| crystal | symmetry | system | functional | remark | result |
|---|---|---|---|---|---|
| ZrS2 | - | sheet, two layers, parallel, S over a deeper S | PET-MAD-S 1.6+D3(BJ) (machine-learned potential) | - | bilayer binding energy 0.337 J m-2 |
| CuSi$_{3}$P$_{2}$ | #119 | - | a learned potential, which relaxed it where DFT didn't | - | volume from machine-learning force field relaxation without DFT refinement 18.38 Å^3/atom; formation energy from geometry optimization with a machine learning interatomic potential alone -0.060 eV per atom; energy above the hull after geometry optimization with a machine-learning force field alone 109 meV per atom |
| lithium silver bismuth iodide Li$_{2}$AgBiI$_{6}$ | #5 | - | r2SCAN+rVV10 | - | calculated minimum vertical gap between the valence and conduction bands 2.32 eV |
| NiPS | #31 | - | r2SCAN | the magnetic order is undecided | max. atomic moment 0.46 μB; saturation magnetization 0.15 T; Fermi-level spin polarization magnitude 9 %; energy gain of the FM state over the most stable alternative spin configuration 2.8 meV per magnetic atom |